[DFT-r2SCAN] IrPd5 [Cmmm]: magnon bandwidth = 358 meV
[PET-OMat-S (machine-learned potential)] ordered Mg0.5Zn0.5SiAs2 [I-4]: lowest optical phonon at the zone centre (negative if imaginary) = 76.04 cm⁻¹
[DFT-r2SCAN] Ta6CoAl2 [P-62m]: interband ε2 (3 eV) = 18, interband ε2 (5 eV) = 12
[DFT-r2SCAN] La3NiPt2ZnSn2 [Amm2]: permittivity at 633 nm (ε1) = -2.6, permittivity at 633 nm (ε2) = 19
[DFT-r2SCAN] K2AuPO4 [P21/m], at 300 K: median free path (heat carriers) = 14 nm, median speed (heat carriers) = 1.8 km/s
[DFT-r2SCAN] Hf2TaW3 [P-3m1], (11-22)-oriented surface: work function = 3.88 eV
[r²SCAN+rVV10] a-Zn0.49Mg0.26Al0.18Ga0.07O1.12 (remark: a learned potential made the glass): Cahill-Pohl minimum thermal conductivity at 300 K = 1.1 W/(m K), Cahill-Pohl minimum thermal conductivity at high temperature = 1.3 W/(m K), longitudinal speed of sound = 5.94 km/s, transverse speed of sound = 3.05 km/s
[DFT-r2SCAN] K2Cu2OsO6 [R-3m], 189Os Mössbauer spectroscopy: isomer shift against a source of ¹⁸⁹Ir (Os) = -1.83 mm/s
[DFT-r2SCAN] ordered SrAg2Sn1.5Ge0.5 [P-4m2], 119Sn Mössbauer spectroscopy: mean isomer shift against CaSnO3 or SnO2 = 2.01 mm/s
[DFT-r2SCAN] MgPd2In2 [P-3m1] (remark: metallic, and in good metals electrons carry most of the heat): bulk over shear modulus = 2.37, longitudinal sound speed = 4.34 km/s, transverse sound speed = 2.26 km/s, mean sound speed = 2.53 km/s, Debye temperature = 280 K, minimum lattice thermal conductivity = 0.68 W/(m K)
[DFT-r2SCAN] Sc2Mn3Si [P63/mmc]: shear modulus = 71.3 GPa, Young's modulus = 164 GPa, Poisson ratio = 0.15, density = 4.86 g/cm³, hydrostatic bulk modulus = 78.1 GPa, universal anisotropy index = 0.01
[DFT-r2SCAN] NiPt2Zn3 [P-3m1]: states at the Fermi level per eV per atom of its element (Ni 3d) = 0.73, states at the Fermi level per eV per atom of its element (Pt 5d) = 0.27, states at the Fermi level per eV per atom of its element (Zn 3d) = 0.008